Calculated properties

* Ni4BPb in No. 123: DFT (r2SCAN) cell volume 76.98 Å³, number of formula units Z 1
* ZrNbGe in Pnma: DFT (r2SCAN) cell volume (Z = 4) 223.2 Å³, volume per atom 18.60 Å³
* HgCdS2 in No. 115: r2SCAN+rVV10 volume of the unit cell 101.2 Å³, number of formula units Z 1
* Zr5Ga4 in No. 193: r2SCAN+rVV10 unit cell volume (Z = 2) 346.7 Å³
* NiMo2O7 in No. 2: r2SCAN+U+rVV10 cell volume V 480.4 Å³, number of atoms in the cell 40
* PdPt3Zn7 in Cmcm: DFT (r2SCAN) cell volume 653.0 Å³, number of atoms in the cell 44
* BaCa2Mg in No. 99: OFR2 unit cell volume 162.7 Å³, number of atoms in the cell 4, volume per atom 40.68 Å³
* Co2Ge in No. 62: DFT (r2SCAN) volume of the conventional unit cell (12 atoms) 136.1 Å³
* Cd3Pb2STe4 in No. 160: hybrid DFT (HSE06) conventional cell volume (hexagonal axes) 1117 Å³, number of atoms in the cell 30
* SnSi3CGe3 in No. 38: DFT (r2SCAN) volume of the unit cell 316.7 Å³, number of atoms in the cell 16
* CsAg2PS4 in No. 23: r2SCAN+rVV10 conventional cell volume 402.4 Å³, number of formula units Z 2
* Cs3MoO3F3 in R3: hybrid DFT (HSE06) cell volume (hexagonal axes, 30 atoms) 659.2 Å³